DFT results

Within DFT-r2SCAN, K2C5O9N8 (P-1) is found to have a unit cell volume (48 atoms) of 613.4 Å³.
Within r²SCAN+D3(BJ), RaIn$_2$Br$_6$ (R3) is found to have a unit cell volume (hexagonal axes, Z = 3) of 1080 Å³.
Within OFR2, Pt$_4$Cu$_2$InGa (I4/mmm) is found to have a unit cell volume of 232.9 Å³ and a number of formula units Z of 2.
TiSn (Pnma) was studied in r²SCAN+D3(BJ)-ATM, where its unit cell volume equals 159.3 Å³, its number of formula units Z equals 4 and its volume per atom equals 19.91 Å³.
Ga$_2$Al$_2$As$_3$Sb (R3m) was studied in DFT-r2SCAN, where its unit cell volume (hexagonal axes) equals 586.1 Å³ and its number of formula units Z equals 3.
Y$_2$C$_2$Se (C2/m) was studied in r²SCAN+rVV10, where its unit cell volume equals 177.7 Å³ and its number of atoms in the cell equals 10.
Hf$_5$Sn$_3$ (P6$_3$/mcm) was studied in revPBE, where its unit cell volume (Z = 2) equals 360.3 Å³.
LuRh4B4 (P42/nmc) was studied in DFT-r2SCAN, where its unit cell volume (Z = 2) equals 206.1 Å³.